r2SCAN with HSE06 band edges run on SrP2 in P21/c, Se on P's site, site 4e at 0.29 0.63 0.93, in the growth that favours it most finished: formation energy with Fermi level at valence band top (charge +1) = 1.62 eV, formation energy with Fermi level at valence band top (charge -1) = 3.16 eV
r2SCAN+rVV10 with HSE06 band edges run on stannite SnHgCu₂Te₄, Mg dopant on a Cu site, defect formation energy minimized over growth conditions (remark: further charges may be stable) finished: formation energy with Fermi level at valence band top (charge +1) = 0.20 eV, formation energy with Fermi level at valence band top (charge 0) = 0.58 eV
r2SCAN with HSE06 band edges run on Ti2Ni2GaSb in I-42d, interstitial H, in the growth that favours it most finished: formation energy with Fermi level at valence band top (charge +1) = 0.34 eV, formation energy with Fermi level at valence band top (charge 0) = 1.04 eV
r2SCAN with HSE06 band edges run on rhombohedral TbLiSe₂ in R3̄m, Tb-on-Li antisite, defect formation energy minimized over growth conditions (remark: further charges may be stable) finished: formation energy with Fermi level at valence band top (charge +2) = -4.04 eV, formation energy with Fermi level at valence band top (charge +1) = -1.79 eV, formation energy with Fermi level at valence band top (charge 0) = 0.50 eV
r2SCAN with HSE06 band edges run on monoclinic In₅Bi₃S₁₂ in C2/m, F dopant on a S site, 4i site, fractional coordinates 0.19, 0, 0.35, growth regime where this defect forms most readily finished: formation energy with Fermi level at valence band top (charge +1) = -1.20 eV, formation energy with Fermi level at valence band top (charge 0) = 0.88 eV
r2SCAN with HSE06 band edges run on orthorhombic HfBa₃F₁₀ in Cmcm, Hf interstitial, defect formation energy minimized over growth conditions finished: formation energy with Fermi level at valence band top (charge +3) = -13.90 eV, formation energy with Fermi level at valence band top (charge +2) = -8.70 eV, formation energy with Fermi level at valence band top (charge +1) = -2.05 eV, formation energy with Fermi level at valence band top (charge -1) = 14.64 eV
r2SCAN with HSE06 band edges run on BiRhS in P213, F on S's site, in the growth that favours it most (remark: further charges may be stable) finished: formation energy with Fermi level at valence band top (charge +1) = 0.79 eV, formation energy with Fermi level at valence band top (charge 0) = 1.72 eV
r2SCAN with HSE06 band edges run on hexagonal YScO₃ (yttrium scandate) in P6₃cm, Sc-on-Y antisite, growth environment in which the defect forms most readily, lattice site 4b (1/3, 2/3, 0.04) finished: formation energy with Fermi level at valence band top (charge 0) = 0.53 eV
r2SCAN with HSE06 band edges run on Ti2RhIrAs2 in Pm, interstitial H, in the growth that favours it most finished: formation energy with Fermi level at valence band top (charge +1) = 1.12 eV, formation energy with Fermi level at valence band top (charge 0) = 2.73 eV, formation energy with Fermi level at valence band top (charge -1) = 3.27 eV
r2SCAN with HSE06 band edges run on tetragonal MgAg₂GeS₄ in I4̄, Mg-on-Ge antisite, defect formation energy minimized over growth conditions finished: formation energy with Fermi level at valence band top (charge -2) = 4.42 eV
r2SCAN with HSE06 band edges run on rhombohedral CdMgO₂ in R3m, Li dopant on a Mg site, defect formation energy minimized over growth conditions (remark: further charges may be stable) finished: formation energy with Fermi level at valence band top (charge +1) = 1.55 eV, formation energy with Fermi level at valence band top (charge 0) = 1.31 eV, formation energy with Fermi level at valence band top (charge -1) = 2.09 eV
r2SCAN with HSE06 band edges run on delafossite copper scandium oxide in R3̄m, vacancy on the O sublattice, defect formation energy minimized over growth conditions (remark: further charges may be stable) finished: formation energy with Fermi level at valence band top (charge +2) = 2.15 eV, formation energy with Fermi level at valence band top (charge +1) = 2.89 eV, formation energy with Fermi level at valence band top (charge 0) = 4.07 eV, formation energy with Fermi level at valence band top (charge -1) = 7.21 eV, formation energy with Fermi level at valence band top (charge -2) = 10.05 eV
r2SCAN with HSE06 band edges run on SrMg2N2 in P-3m1, N vacancy, in the growth that favours it most (remark: further charges may be stable) finished: formation energy with Fermi level at valence band top (charge +3) = -1.61 eV, formation energy with Fermi level at valence band top (charge +2) = -1.34 eV, formation energy with Fermi level at valence band top (charge +1) = -0.23 eV, formation energy with Fermi level at valence band top (charge 0) = 2.66 eV
r2SCAN with HSE06 band edges run on tetragonal Al₃CuAs₂Se₂ in P4̄m2, O dopant on an As site, defect formation energy minimized over growth conditions finished: formation energy with Fermi level at valence band top (charge +1) = 2.13 eV, formation energy with Fermi level at valence band top (charge 0) = 3.15 eV, formation energy with Fermi level at valence band top (charge -1) = 4.21 eV
r2SCAN with HSE06 band edges run on PbAs2O6 in P-31m, Pr on Pb's site, in the growth that favours it most finished: formation energy with Fermi level at valence band top (charge +1) = -1.21 eV, formation energy with Fermi level at valence band top (charge -1) = 5.46 eV
r2SCAN with HSE06 band edges run on tetragonal SnMg₂SiP₄ in I4̄, Al dopant on a Mg site, Wyckoff site 2a, (x, y, z) = (0, 0, 0), atomic chemical potentials minimizing the defect formation energy (remark: further charges may be stable) finished: formation energy with Fermi level at valence band top (charge +1) = -0.96 eV
r2SCAN with HSE06 band edges run on RbCu2VS4 in Ama2, Mn on Cu's site, site 4b at 0.25 0.4 0.25, in the growth that favours it most finished: formation energy with Fermi level at valence band top (charge -1) = 1.92 eV
r2SCAN with HSE06 band edges run on monoclinic Cu₂B₂SeS₃ in C2, F dopant on a S site, growth environment most conducive to this defect, lattice site 4c (0.25, 0.77, 0.31) (remark: further charges may be stable) finished: formation energy with Fermi level at valence band top (charge +1) = 0.93 eV, formation energy with Fermi level at valence band top (charge 0) = 2.70 eV, formation energy with Fermi level at valence band top (charge -1) = 4.45 eV
r2SCAN with HSE06 band edges run on SrB2S4 in P21/c, S vacancy, site 4e at 0.37 0.6 0.83, in the growth that favours it most (remark: further charges may be stable) finished: formation energy with Fermi level at valence band top (charge +2) = -0.94 eV, formation energy with Fermi level at valence band top (charge +1) = 1.04 eV, formation energy with Fermi level at valence band top (charge 0) = 2.38 eV, formation energy with Fermi level at valence band top (charge -1) = 4.71 eV, formation energy with Fermi level at valence band top (charge -2) = 8.23 eV
r2SCAN+rVV10 with HSE06 band edges run on AgCu2TaSe4 in P-42m, Ta on Cu's site, in the growth that favours it most finished: formation energy with Fermi level at valence band top (charge +1) = 2.39 eV, formation energy with Fermi level at valence band top (charge 0) = 3.42 eV, formation energy with Fermi level at valence band top (charge -1) = 5.49 eV, formation energy with Fermi level at valence band top (charge -2) = 8.29 eV
r2SCAN+rVV10 with HSE06 band edges run on α-GeTe in R3m, Te vacancy, in the growth that favours it most finished: formation energy with Fermi level at valence band top (charge +2) = 1.76 eV, formation energy with Fermi level at valence band top (charge +1) = 2.27 eV, formation energy with Fermi level at valence band top (charge 0) = 2.46 eV
r2SCAN with HSE06 band edges run on monoclinic Nb₇LaO₁₂ in P2₁/c, vacancy on the La sublattice, defect formation energy minimized over growth conditions (remark: further charges may be stable) finished: formation energy with Fermi level at valence band top (charge -3) = 3.25 eV
r2SCAN with HSE06 band edges run on ErPO4 in I41/amd, Ca on Er's site, in the growth that favours it most (remark: further charges may be stable) finished: formation energy with Fermi level at valence band top (charge 0) = 1.67 eV, formation energy with Fermi level at valence band top (charge -1) = 2.87 eV
r2SCAN with HSE06 band edges run on tetragonal SrTiO₃ (strontium titanium oxide) in P4mm, O interstitial, defect formation energy minimized over growth conditions (remark: further charges may be stable; By its imaginary polar vibration the perfect crystal would distort at 0 K, and these numbers are for the undistorted form) finished: formation energy with Fermi level at valence band top (charge 0) = 2.73 eV, formation energy with Fermi level at valence band top (charge -1) = 5.13 eV, formation energy with Fermi level at valence band top (charge -2) = 6.86 eV